Simulation summary

DFT (PBEsol) run on Na2ScSbS4 [P2/m] finished: unit-cell volume = 168.4 Å³, number of atoms in the cell = 8
r2SCAN meta-GGA run on Mg7Ag2Zn2 [Imm2] finished: unit-cell volume = 437.6 Å³, number of formula units Z = 2